{"compound": "HfN2Zr2", "space_group": "Immm", "method": "HISS+SOC", "conventional cell volume [Å³]": 142.2, "number of atoms in the cell": 10}
{"compound": "ordered Mg2Sn0.5Ge0.5", "space_group": "P4/mmm", "method": "DFT-PBEsol", "unit cell volume [Å³]": 140.6, "number of atoms in the cell": 6, "volume per atom [Å³]": 23.43}
{"compound": "BaGa2PtZn", "space_group": "I-4m2", "method": "DFT (LDA)", "unit cell volume [Å³]": 205.4, "number of formula units Z": 2, "volume per atom [Å³]": 20.54}
{"compound": "Cu3Au-type PbPt3", "method": "HISS+SOC", "unit cell volume (4 atoms) [Å³]": 66.80}
{"compound": "NiPd2Sb6", "space_group": "P-31m", "method": "MACE-MPA-0 (machine-learned potential)", "unit cell volume [Å³]": 215.9, "number of atoms in the cell": 9, "volume per atom [Å³]": 23.99}
{"compound": "ordered ZnS0.5Se0.5", "space_group": "P3m1", "method": "AM05", "conventional cell volume [Å³]": 85.63, "number of atoms in the cell": 4, "volume per atom [Å³]": 21.41}
{"compound": "LiNi2Si", "space_group": "Fm-3m", "method": "PET-OMat-S (machine-learned potential)", "conventional cell volume [Å³]": 168.8, "number of formula units Z": 4, "volume per atom [Å³]": 10.55}
{"compound": "AlAu6P3", "space_group": "P-3m1", "method": "r2SCAN+rVV10", "volume of the unit cell (10 atoms) [Å³]": 171.4, "volume per atom [Å³]": 17.14}
{"compound": "TaMo3Ir8Co4", "space_group": "Cm", "method": "DFT-HSE06", "conventional cell volume (32 atoms) [Å³]": 428.1}
{"compound": "Al5FeV2", "space_group": "Cmmm", "method": "MACE-MPA-0 (machine-learned potential)", "volume of the conventional unit cell [Å³]": 226.1, "number of formula units Z": 2, "volume per atom [Å³]": 14.13}
{"compound": "Ga2NP", "space_group": "P3m1", "method": "PET-OMat-S (machine-learned potential)", "unit cell volume (Z = 1) [Å³]": 64.49}
{"compound": "double perovskite Ba2CoO6W", "method": "PET-OMat-S (machine-learned potential)", "unit cell volume [Å³]": 557.6, "number of formula units Z": 4}